DFT results

C16H18S2 in P-1; r2SCAN+SOC; spin splitting of the valence band 0.00 meV; valence-band spin-splitting constant 0.00 eV Å; CB spin splitting 0.00 meV; conduction-band spin-splitting coefficient α 0.00 eV Å